Simulation summary

Formula; Space group; Case; Theory; Remark; Result
Y3Pd4; R-3, No. 148; -; r²SCAN; -; total magnetic moment per atom 0.00 μB per atom
triiron aluminide; Fm-3m, No. 225; -; EAM (force field); -; minimum optical phonon frequency ω_min at the Γ point (imaginary modes negative) 227.9 cm⁻¹
LuSb2O4Cl; P4/mmm, No. 123; -; LDA; -; atomic volume 14.4 Å3/atom
half-Heusler NbRuSb; -; Va_Ru; HSE06; -; "(2+/+) thermodynamic transition level above the valence band edge 1.00 eV; (2+/+) thermodynamic transition level below the conduction band edge 0.01 eV; (+/0) thermodynamic transition level above the valence band edge 1.02 eV; donor ionization energy (+/0) 0.00 eV"
Y2Mn5B4; Fmmm, No. 69; -; r²SCAN; -; computed VBM–CBM gap 0.00 eV
La3AlS6; Cmc21, No. 36; -; r2SCAN+rVV10; -; "mean net atomic charge of La from Bader analysis 1.95 e; mean net atomic charge of Al from Bader analysis 2.34 e; mean net atomic charge of S from Bader analysis -1.37 e"
La2O2Te; I4/mmm; on the r2SCAN structure; evGW0; -; computed smallest valence-to-conduction band separation at the same k-point 4.26 eV
GdYO3; Pnma; -; r²SCAN; -; "Bader volume averaged over Gd sites 15.2 Å^3; Bader volume averaged over Y sites 12.1 Å^3; Bader volume averaged over O sites 14.8 Å^3"
Nb2O4(SeO3); Cc, No. 9; spin polarization neglected; r2SCAN+rVV10; -; computed VBM–CBM gap 2.60 eV
YbPd2; Fd-3m, No. 227; -; PET-OMat-S (machine-learned potential); -; atomic volume 18.5 Å3/atom
CrRu6Al5; Cmmm; -; r²SCAN; -; "spectral width of the hyperbolic regime 0.00 eV; average interband ε₂ between 800 and 2500 nm 31"
Nb2PtAl3; P63/mmc, No. 194; -; r²SCAN; -; "real part ε1 of the complex permittivity for 633 nm light 4.3; imaginary part of the dielectric function at 633 nm 20"
Hf2WPd; P4/mmm; -; r²SCAN; -; "plasma frequency 4.94 eV; rms band velocity at the Fermi level 5.24 ×10⁵ m/s; interconnect figure of merit ρλ 11.2 ×10⁻¹⁶ Ω m²; minimum unscreened plasma frequency 4.02 eV; largest principal plasma frequency 5.34 eV; ρλ product along the best axis 9.50 ×10⁻¹⁶ Ω m²"
Nb5S4; I4/m, No. 87; -; r²SCAN; -; C16 25.1 GPa
ZrNbSe3Te; Pm, No. 6; biaxially strained by +3% in the (001) plane, cell otherwise fixed; HSE12s; -; D(E) averaged from about 0.4 eV below to about 0.4 eV above EF 0.478 states/eV per atom
amorphous LaHfO (atomic ratio La:Hf:O = 18.2:18.2:63.6); -; C_O, site-averaged; HSE06; "this method failed its lab check; a learned potential made the glass"; "(+/2-) thermodynamic transition level above the valence band edge 3.46 eV; (+/2-) thermodynamic transition level below the conduction band edge 1.87 eV"
Dy2OS2; P21/c; V on Dy's site, site 4e at 0.08 0.14 0.32; HSE06; 4f levels left out; "(+/0) thermodynamic transition level above the valence band edge 0.60 eV; donor ionization energy (+/0) 2.94 eV; acceptor ionization energy (0/-) 1.96 eV; (0/-) thermodynamic transition level below the conduction band edge 1.59 eV"
W3Ga; Pm-3n; -; r²SCAN; -; DOS at EF with SOC 0.38 per eV per atom
Y2Co6Al3B; P-6m2, No. 187; under uniaxial strain of -1% in the [0001] direction; HSE06; -; computed VBM–CBM gap 0.00 eV
BaPd3In2; P6/mmm, No. 191; -; r²SCAN; -; "bare conduction-electron plasma energy Ep 4.60 eV; smallest eigenvalue of the unscreened plasma frequency tensor 2.50 eV; lowest volume plasmon energy Ep 9.97 eV; −ε′/ε″ (633 nm) 0.61; solar absorptance at zero transmittance 40 %"
zirconium orthogermanate; I41/a, No. 88; under +6.75% shear between [100] and [001]; mBJ; doubtful; effective mass of electrons 1.51 mₑ
Ca5CuGa4; P4/mmm; -; r²SCAN; -; "CIE L* 84; redness (a*) 1; b* coordinate in CIELAB colour space 13; C* value in CIELAB color space 13"
Ba2MnAs2; Ibam; -; r2SCAN+rVV10; -; "lattice vibrational free energy at 50 K 21 meV per atom; lattice vibrational free energy at 100 K 14 meV per atom; lattice vibrational free energy at 200 K -13 meV per atom; lattice vibrational free energy at 298 K -51 meV per atom; lattice vibrational free energy at 600 K -213 meV per atom; lattice vibrational free energy at 1000 K -488 meV per atom"
iron ditelluride; Pa-3, No. 205; (110) surface, a half layer of Te termination above FeTe and Te; r²SCAN; -; surface energy σ 0.44 J/m²
Pb2As3O6Br; P21/m, No. 11; at a temperature of 300 K; r²SCAN; -; "median group velocity of heat-carrying phonons along the direction of lowest thermal conductivity 0.91 km s⁻¹; median lifetime of the phonons responsible for heat conduction along the hardest heat-flow direction 6.8 ps"
Rh2B; Fdd2, No. 43; -; r²SCAN; -; formation enthalpy -0.30 eV per atom
RbZnP; P-6m2, No. 187; (11-20) surface, thickness t = 12.2 Å; LDA; -; E_vac − E_VBM 3.58 eV
ScInN2; R-3m; +1.5% biaxial strain in the (0001) plane; HSE06; -; computed VBM–CBM gap 2.28 eV
Ca4GeP4; P42/nmc; La on Ca's site; HSE06; further charges may be stable; "(+/0) thermodynamic transition level above the valence band edge 0.78 eV; donor ionization energy (+/0) 0.03 eV"
SrPd9Pt3; C2/m, No. 12; -; r²SCAN; -; "R at λ = 450 nm 60 %; R at λ = 550 nm 62 %; R at λ = 633 nm 65 %; R at λ = 650 nm 66 %"
Rh5Zn2InB2; P4/mbm, No. 127; -; r²SCAN; -; "real part ε1 of the complex permittivity for 633 nm light 2.2; imaginary part of the dielectric function at 633 nm 18"
weberite-type Ag2NiGaF7; -; -; r2SCAN+U; -; "shear modulus μ 26.8 GPa; elastic modulus 72.7 GPa; negative ratio of transverse to axial strain 0.36; mass density 5.55 g/cm3; bulk modulus B 83.9 GPa; universal anisotropic index 0.39"